| compound | symmetry | case | method | remark | result | lab value |
|---|---|---|---|---|---|---|
| BaAu2(110) slab | I4_1/amd | 9.4 Å slab | HSE12 | doubtful | density of states within about 0.2 eV of the Fermi level 0.286 states/eV per atom | - |
| SrCoRuAs2 | I-4m2 | - | DFT-r2SCAN | - | mean Bader basin volume (Sr) 18.9 Å³; mean Bader basin volume (Co) 13.1 Å³; mean Bader basin volume (Ru) 18.1 Å³; mean Bader basin volume (As) 22.6 Å³ | - |
| Na3Ba2SrBiSb2 | Amm2 | - | DFT-HSE06 | - | calculated least direct gap 1.35 eV; calculated band gap with spin-orbit coupling 1.03 eV; calculated least direct gap with spin-orbit coupling 1.03 eV | - |
| Li2B2S5 | Cmcm | - | DFT-HSE06 | - | calculated least direct gap 3.53 eV | - |
| Sr2TaO3N | Cmcm | - | r²SCAN shifted to the HSE06 gap | - | refractive index at long wavelengths 2.20; electronic permittivity 4.85; refractive index at 589 nm 2.38; birefringence at long wavelengths 0.263; birefringence at 589 nm 0.608; onset of direct absorption at 1 per μm 2.01 eV | - |
| chalcopyrite LiInTe2 | I-42d | at 300 K | r²SCAN+rVV10 | - | frequency below which heat is carried in 100 nm grains (50%) 31 cm-1; frequency below which heat is carried in 100 nm grains (90%) 66 cm-1 | - |
| KSnAs | P6_3mc | - | HSE06+SOC | - | undoped Seebeck coefficient with scattering by density of states (600 K) -708 μV/K; undoped Seebeck coefficient with scattering by density of states (900 K) -457 μV/K | - |
| NbRuP | F-43m | - | revPBE0 | - | calculated smallest direct gap 3.141 eV | - |
| NbCd3 | Pm-3m | - | MACE-MPA-0 (machine-learned potential) | without LO-TO splitting | highest zone-center phonon 184 cm-1 | - |
| La4CoZn3 | P4/mmm | - | DFT-r2SCAN | - | log moment slope with log volume 1.60; hydrostatic bulk modulus 50.0 GPa | - |
| 2H-NbSe2 | - | spin-restricted | DFT-r2SCAN | - | calculated band gap 0.00 eV | NbSe2 (P63/mmc): band gap 0 eV (a metal, no gap) |
| Ca2Pd2Ag3 | C2/m | - | DFT-r2SCAN | - | quadrupole coupling size (Pd) 160 MHz; highest NQR line (Pd) 43.8 MHz | - |
| Hf2Ge | I4/mcm | Y on the Hf site (YHf), on 1 of 16 sublattice sites | DFT-HSE06 | - | substitution energy 0.75 eV | - |
| CoRhSi | Cmcm | - | DFT-HSE06 | - | calculated band gap 0.00 eV | - |
| Zr2TaC2 | C2/m | - | DFT-r2SCAN | - | bulk modulus 190 GPa | - |
| Cd2UOsO8 | Cmmm | - | DFT-r2SCAN | - | electrons per atom (filled shells, Os 5d) 5.1; band centre from the valence band top (filled shells, Os 5d) -5.27 eV; electrons per atom (filled shells, O 2p) 4.8; band centre from the valence band top (filled shells, O 2p) -3.98 eV | - |